Computed values

crystal  space group  system  method  remark  result
AuBi3O6  P2/m  -  HSE06  -  lowest zone-center optical phonon frequency (negative if imaginary) -30.48 cm⁻¹
Ti3MoAl2  P-3m1  -  EAM (force field)  -  lowest zone-center optical phonon frequency (negative if imaginary) 100.9 cm⁻¹
HfTi2InB  P4/mmm  -  HSE06  -  lowest zone-center optical phonon frequency (negative if imaginary) 111.6 cm⁻¹
In5As4Sb  R3m  -  PET-OMAD-S (machine-learned potential)  -  lowest zone-center optical phonon frequency (negative if imaginary) 27.47 cm⁻¹
KSeO2F  P21/m  +0.8% uniaxial strain along [100]  HSE06  -  lowest zone-center optical phonon frequency (negative if imaginary) 43.98 cm⁻¹
Zr2Co  I4/mcm  -  EAM (force field)  doubtful: it relaxed to a cell whose proportions differ from the given one's by over 8%  lowest zone-center optical phonon frequency (negative if imaginary) 103.7 cm⁻¹
MnNi2Al3  P4/mmm  -  SOGGA  -  lowest zone-center optical phonon frequency (negative if imaginary) 150.2 cm⁻¹
HgPb4S3Se2  I4/mmm  -  PET-OMat-S (machine-learned potential)  -  lowest zone-center optical phonon frequency (negative if imaginary) -73.31 cm⁻¹
GeClBr  Pnma  in the unit cell of GeClI  rVV10  -  lowest zone-center optical phonon frequency (negative if imaginary) 15.18 cm⁻¹
Hf2CN4  P-3m1  -  PBEsol  -  lowest zone-center optical phonon frequency (negative if imaginary) 115.2 cm⁻¹; ⟨ε_∞⟩ 6.537; mean linear thermal expansivity at 300 K 6.454 ppm/K; α_⊥c(300 K) 6.332 ppm/K; linear thermal expansivity along c at 300 K 6.697 ppm/K; mode-averaged Grüneisen parameter at T = 300 K 1.485
TaCu3  Pm-3m  -  HSE12  -  lowest zone-center optical phonon frequency (negative if imaginary) 87.04 cm⁻¹
V6Mo3ZnRu2  Immm  -  r2SCAN  -  lowest zone-center optical phonon frequency (negative if imaginary) 139.4 cm⁻¹
Zr2NiGe  P2_1/m  -  HSE06  -  lowest zone-center optical phonon frequency (negative if imaginary) 94.03 cm⁻¹
Hg4SSe2Te  Cmmm  in the unit cell of Eu4SSe2Te  r2SCAN  -  lowest zone-center optical phonon frequency (negative if imaginary) -149.9 cm⁻¹
Ca4Bi2O  I4/mmm  -  r2SCAN  -  lowest zone-center optical phonon frequency (negative if imaginary) 54.65 cm⁻¹
HgMn4S2Te3  R3m  -  MACE-MPA-0 (machine-learned potential)  not the ground state  lowest zone-center optical phonon frequency (negative if imaginary) 22.18 cm⁻¹
rock-salt ZnO  Fm-3m  -0.5% uniaxial strain along [001]  HSE06  -  lowest zone-center optical phonon frequency (negative if imaginary) 228.1 cm⁻¹
SrAu5  P6/mmm  -  PET-OMat-S (machine-learned potential)  -  lowest zone-center optical phonon frequency (negative if imaginary) 37.42 cm⁻¹
BaPdZn3  I4mm  -  PET-OMAD-S (machine-learned potential)  -  lowest zone-center optical phonon frequency (negative if imaginary) 62.64 cm⁻¹
rutile titanium dioxide  P4_2/mnm  applied [110]–[001] shear of +5.4%  PBEsol  doubtful: two programs disagree under PBEsol  lowest zone-center optical phonon frequency (negative if imaginary) -104.7 cm⁻¹
HgZn3STe3  R3m  -  N12  -  lowest zone-center optical phonon frequency (negative if imaginary) 24.17 cm⁻¹
Sc2AgGa3  P3m1  in the unit cell of Sc2CuGa3  MACE-MPA-0 (machine-learned potential)  -  lowest zone-center optical phonon frequency (negative if imaginary) 107.9 cm⁻¹
V2WTi  Fm-3m  at 3 GPa  SevenNet-0 (machine-learned potential)  -  lowest zone-center optical phonon frequency (negative if imaginary) 114.2 cm⁻¹
NbMoCr2C2  Pm  -  PBEsol  -  lowest zone-center optical phonon frequency (negative if imaginary) 145.0 cm⁻¹